Simulation summary

Q: What does optB88-vdW give for gamma-TeO2 (P212121) (+2.25% shear strain between [010] and [100])?
A: The hole mass (harmonic mean over directions) is 4.063 m_e.

Task: estimate the r2SCAN result for Rh2Zr6N (C2/m).
Answer: resistivity times mean free path along worst axis 19.8 ×10⁻¹⁶ Ω m²